Calculated properties

Compound & Space group & System & Functional & Remark & Result & measured \\
\hline
PdBa$_2$O$_3$ & Immm, #71 & vacant O site, Wyckoff position 2d (0.5, 0, 0.5), growth conditions most favorable for the defect & r²SCAN with HSE06 band edges & further charges may be stable; The perfect crystal gains by a distortion that a defect or a carrier set off in another calculation, so it is probably unstable at 0 K, and these numbers are for the undistorted form & formation energy at the VBM for charge state 0 0.69 eV & - \\
ZrIr2 & Fd-3m & - & r²SCAN & - & theoretical E$_g$ 0.00 eV & band gap 0 eV (Laves, a metal, no gap) \\
Co$_4$MoTa & P-3m1, #164 & - & PBEsol & - & average volume per atom 11.9 Å³ per atom & - \\
Os$_3$IrK$_2$O$_{12}$ & C2, #5 & - & r²SCAN & - & per-atom electron population of the occupied K(3p) states 6.0; potassium 3p band centre (filled states only, Fermi level at zero) -13.43 eV; per-atom electron population of the occupied Ir(5d) states 6.6; iridium 5d band centre (filled states only, Fermi level at zero) -3.73 eV; per-atom electron population of the occupied Os(5d) states 5.1; osmium 5d band centre (filled states only, Fermi level at zero) -5.28 eV & - \\
Sn$_3$Ba$_2$ & Cmce, #64 & Mössbauer hyperfine parameters of 119Sn & r²SCAN & - & average Mössbauer isomer shift (IS) referenced to CaSnO$_3$ or SnO$_2$ 2.23 mm/s & - \\
ordered Sr$_{0.5}$Ca$_{0.5}$Sn$_3$ & P4/mmm, #123 & - & r²SCAN & - & shortest Ca–Sn distance 3.35 Å; NN Sn–Sn separation 3.35 Å; shortest Sr–Sn distance 3.40 Å & - \\
ordered LaMg$_{0.5}$Zn$_{1.5}$Pd$_2$ & P-4m2, #115 & - & r²SCAN & - & intraband plasma frequency 4.35 eV; RMS Fermi velocity 5.77 ×10⁵ m/s; product of resistivity and mean free path 15.7 ×10⁻¹⁶ Ω m²; ħω_p,min 4.27 eV; ω$_p$,max 4.39 eV; product of bulk resistivity and mean free path (ρ$_{0λ}$) along the optimal axis 15.0 ×10⁻¹⁶ Ω m² & - \\
WHfScO$_6$ & P4$_2$nm, #102 & - & r²SCAN+U & - & shortest W–O distance 1.93 Å; shortest Hf–O distance 2.06 Å; shortest Sc–O distance 2.07 Å & - \\